First-principles data

[r2SCAN] CrGeON [Pmc21]: net moment = 0.00 μB/formula unit
[PBEsol+SOC] CoAuIn [P3m1, No. 156] (remark: another spin order may be lower): net moment = 0.93 μB/formula unit
[AM05+U] cubic SrVO₃: net moment = 1.0 μB/formula unit
[r2SCAN+U+rVV10] CuNOF₆ [C2, No. 5]: net moment = 0.00 μB/formula unit